Computed values

According to HSE06, HfNbMo2N4 (P2/m, no. 10) (on the lattice of HfZrMo2N4) has an electronic density of states near the Fermi level (within about 0.2 eV) of 0.349 states/eV per atom.
According to r2SCAN+D3(BJ), TaS2 (R-3m, no. 166) has an electronic density of states near the Fermi level (within about 0.2 eV) of 0.505 states/eV per atom and a mean carrier speed at the Fermi energy of 5.301 10⁵ m/s.